Simulation summary

Si(100)/TiO$_{2}$(112) (I4$_{1}$/amd) by r2SCAN+rVV10 with HSE06 band edges → valence band step from TiO$_{2}$ to Si 2.55 eV, conduction band step from TiO$_{2}$ to Si 0.0742 eV; vs measured: the interface of Si with TiO2 (amorphous): conduction band offset = 0.1 eV (TiO2's edge is the higher, film); the interface of Si with TiO2 (anatase): valence band offset = 1 eV (Si's edge is the higher, film, amorphous interfacial layer present, temperature-dependent leakage current)